Simulation summary

r2SCAN+SOC run on CaSb2Te4 (space group R-3m, no. 166), electrons as charge carriers (remark: The undoped crystal's own electrons and holes change the coefficient by 10 μV/K or more up to 10¹⁸ per cm³ at 600 K and up to 10¹⁹ at 900 K, and the second set's often at heavier doping and lower temperature too. Those values hang on the gap, and on giving electrons and holes the same relaxation time. r2SCAN usually makes a gap too narrow. HSE06 gives these bands a gap of 0.53 eV) finished: Seebeck coefficient S at T = 300 K and doping concentration 1e+18 cm⁻³ = -292 uV/K, Seebeck coefficient S at T = 300 K and doping concentration 1e+19 cm⁻³ = -131 uV/K, Seebeck coefficient S at T = 300 K and doping concentration 1e+20 cm⁻³ = -54 uV/K
HSE06+SOC run on CaAl2SiO6 (space group Cc, no. 9), electrons as charge carriers finished: Seebeck coefficient S at T = 300 K and doping concentration 1e+18 cm⁻³ = -385 uV/K, Seebeck coefficient S at T = 300 K and doping concentration 1e+19 cm⁻³ = -196 uV/K, Seebeck coefficient S at T = 300 K and doping concentration 1e+20 cm⁻³ = -60 uV/K
r2SCAN+SOC run on cubic cesium lead fluoride, electrons as charge carriers finished: Seebeck coefficient S at T = 300 K and doping concentration 1e+18 cm⁻³ = -371 uV/K, Seebeck coefficient S at T = 300 K and doping concentration 1e+19 cm⁻³ = -185 uV/K, Seebeck coefficient S at T = 300 K and doping concentration 1e+20 cm⁻³ = -57 uV/K
r2SCAN+SOC run on Zn2Ga2O5 (space group R3m), holes finished: Seebeck coefficient S at T = 300 K and doping concentration 1e+18 cm⁻³ = 703 uV/K, Seebeck coefficient S at T = 300 K and doping concentration 1e+19 cm⁻³ = 505 uV/K, Seebeck coefficient S at T = 300 K and doping concentration 1e+20 cm⁻³ = 310 uV/K, Seebeck coefficient S at T = 300 K and doping concentration 1e+21 cm⁻³ = 130 uV/K
r2SCAN+SOC run on hafnium molybdate (space group P-3m1, no. 164), positive charge carriers (holes) finished: Seebeck coefficient S at T = 300 K and doping concentration 1e+18 cm⁻³ = 778 uV/K, Seebeck coefficient S at T = 300 K and doping concentration 1e+19 cm⁻³ = 580 uV/K, Seebeck coefficient S at T = 300 K and doping concentration 1e+20 cm⁻³ = 382 uV/K, Seebeck coefficient S at T = 300 K and doping concentration 1e+21 cm⁻³ = 190 uV/K
HSE06+SOC run on gallium monoxide (space group P41212, no. 92), electrons as charge carriers finished: Seebeck coefficient S at T = 300 K and doping concentration 1e+18 cm⁻³ = -599 uV/K, Seebeck coefficient S at T = 300 K and doping concentration 1e+19 cm⁻³ = -402 uV/K, Seebeck coefficient S at T = 300 K and doping concentration 1e+20 cm⁻³ = -216 uV/K, Seebeck coefficient S at T = 300 K and doping concentration 1e+21 cm⁻³ = -82 uV/K
HSE06+SOC run on Sr4SnTe5 (space group I4/mmm, no. 139), electrons as charge carriers finished: Seebeck coefficient S at T = 300 K and doping concentration 1e+18 cm⁻³ = -395 uV/K, Seebeck coefficient S at T = 300 K and doping concentration 1e+19 cm⁻³ = -198 uV/K, Seebeck coefficient S at T = 300 K and doping concentration 1e+20 cm⁻³ = -56 uV/K, Seebeck coefficient S at T = 300 K and doping concentration 1e+21 cm⁻³ = -34 uV/K
HSE06+SOC run on MgHg2Cd2Se5 (space group I-4m2), electrons finished: Seebeck coefficient S at T = 300 K and doping concentration 1e+18 cm⁻³ = -202 uV/K, Seebeck coefficient S at T = 300 K and doping concentration 1e+19 cm⁻³ = -67 uV/K
r2SCAN+SOC run on AgIn2SbTe2 (space group Cmc21, no. 36), positive charge carriers (holes) (remark: The undoped crystal's own electrons and holes change the coefficient by 10 μV/K or more up to 10¹⁸ per cm³ at 300 K, up to 10¹⁹ at 600 K and up to 10²⁰ at 900 K, and the second set's often at heavier doping and lower temperature too. Those values, of which some even have their sign reversed, hang on the gap, and on giving electrons and holes the same relaxation time. r2SCAN usually makes a gap too narrow. HSE06 gives these bands a gap of 0.35 eV) finished: Seebeck coefficient S at T = 300 K and doping concentration 1e+18 cm⁻³ = 384 uV/K, Seebeck coefficient S at T = 300 K and doping concentration 1e+19 cm⁻³ = 244 uV/K, Seebeck coefficient S at T = 300 K and doping concentration 1e+20 cm⁻³ = 108 uV/K, Seebeck coefficient S at T = 300 K and doping concentration 1e+21 cm⁻³ = 24 uV/K
r2SCAN+SOC run on tribarium tungstate (space group P-1, no. 2), positive charge carriers (holes) finished: Seebeck coefficient S at T = 300 K and doping concentration 1e+18 cm⁻³ = 720 uV/K, Seebeck coefficient S at T = 300 K and doping concentration 1e+19 cm⁻³ = 522 uV/K, Seebeck coefficient S at T = 300 K and doping concentration 1e+20 cm⁻³ = 324 uV/K, Seebeck coefficient S at T = 300 K and doping concentration 1e+21 cm⁻³ = 127 uV/K
r2SCAN+SOC run on CdI2-type zirconium diselenide, positive charge carriers (holes) (remark: The undoped crystal's own electrons and holes change the coefficient by 10 μV/K or more up to 10¹⁹ per cm³ at 600 K and up to 10¹⁹ at 900 K, and the second set's often at heavier doping and lower temperature too. Those values hang on the gap, and on giving electrons and holes the same relaxation time. r2SCAN usually makes a gap too narrow. HSE06 gives these bands a gap of 0.80 eV) finished: Seebeck coefficient S at T = 300 K and doping concentration 1e+18 cm⁻³ = 479 uV/K, Seebeck coefficient S at T = 300 K and doping concentration 1e+19 cm⁻³ = 288 uV/K, Seebeck coefficient S at T = 300 K and doping concentration 1e+20 cm⁻³ = 128 uV/K, Seebeck coefficient S at T = 300 K and doping concentration 1e+21 cm⁻³ = 33 uV/K
r2SCAN+SOC run on Ag3PSe4 (space group Pmn21), holes (remark: The undoped crystal's own electrons and holes change the coefficient by 10 μV/K or more up to 10¹⁹ per cm³ at 900 K, and the second set's often at heavier doping and lower temperature too. Those values hang on the gap, and on giving electrons and holes the same relaxation time. r2SCAN usually makes a gap too narrow. HSE06 gives these bands a gap of 1.40 eV) finished: Seebeck coefficient S at T = 300 K and doping concentration 1e+18 cm⁻³ = 606 uV/K, Seebeck coefficient S at T = 300 K and doping concentration 1e+19 cm⁻³ = 408 uV/K, Seebeck coefficient S at T = 300 K and doping concentration 1e+20 cm⁻³ = 218 uV/K, Seebeck coefficient S at T = 300 K and doping concentration 1e+21 cm⁻³ = 73 uV/K
HSE06+SOC run on Ge2OF5 (space group C2/m, no. 12), positive charge carriers (holes) finished: Seebeck coefficient S at T = 300 K and doping concentration 1e+18 cm⁻³ = 715 uV/K, Seebeck coefficient S at T = 300 K and doping concentration 1e+19 cm⁻³ = 517 uV/K, Seebeck coefficient S at T = 300 K and doping concentration 1e+20 cm⁻³ = 320 uV/K, Seebeck coefficient S at T = 300 K and doping concentration 1e+21 cm⁻³ = 129 uV/K
HSE06+SOC run on ZnInAlSe4 (space group I-4, no. 82), positive charge carriers (holes) finished: Seebeck coefficient S at T = 300 K and doping concentration 1e+18 cm⁻³ = 456 uV/K, Seebeck coefficient S at T = 300 K and doping concentration 1e+19 cm⁻³ = 275 uV/K, Seebeck coefficient S at T = 300 K and doping concentration 1e+20 cm⁻³ = 156 uV/K, Seebeck coefficient S at T = 300 K and doping concentration 1e+21 cm⁻³ = 76 uV/K
r2SCAN+SOC run on Ba3SrO4 (space group Cmmm), electrons finished: Seebeck coefficient S at T = 300 K and doping concentration 1e+18 cm⁻³ = -474 uV/K, Seebeck coefficient S at T = 300 K and doping concentration 1e+19 cm⁻³ = -285 uV/K, Seebeck coefficient S at T = 300 K and doping concentration 1e+20 cm⁻³ = -133 uV/K, Seebeck coefficient S at T = 300 K and doping concentration 1e+21 cm⁻³ = -37 uV/K
HSE06+SOC run on MgZnSnO4 (space group Imma), electrons finished: Seebeck coefficient S at T = 300 K and doping concentration 1e+18 cm⁻³ = -334 uV/K, Seebeck coefficient S at T = 300 K and doping concentration 1e+19 cm⁻³ = -152 uV/K, Seebeck coefficient S at T = 300 K and doping concentration 1e+20 cm⁻³ = -42 uV/K